Simulation summary

With PBE, we obtain for AgAu2Sn (space group F-43m) a unit cell volume (Z = 4) of 315.3 Å³. Calculations on triclinic C18H20N4O8 (space group #2) with r2SCAN+rVV10 yield a volume of the conventional unit cell (Z = 1) of 449.5 Å³ and a volume per atom of 8.990 Å³. Calculations on tetragonal ScTaCoZn (space group #99) with MACE-MPA-0 (machine-learned potential) yield a volume of the conventional unit cell (Z = 1) of 63.16 Å³. Calculations on monoclinic NaCa2Y2AsS4 (space group #12) with r2SCAN+rVV10 yield a unit-cell volume (Z = 2) of 460.8 Å³. Calculations on orthorhombic DyRhSi (space group #62) with PBE yield a unit-cell volume (Z = 4) of 217.0 Å³. Calculations on trigonal AuScSSe (space group #156) with PBE+D3(BJ) yield a unit-cell volume of 94.22 Å³ and a number of atoms in the cell of 4. With r²SCAN, we obtain for Na3Nb2O2(PO4)3 (space group Cc) a unit cell volume (88 atoms) of 1135 Å³. Calculations on monoclinic Ba2Ir2InSn3 (space group #8) with r²SCAN yield a unit cell volume of 428.2 Å³ and a number of atoms in the cell of 16.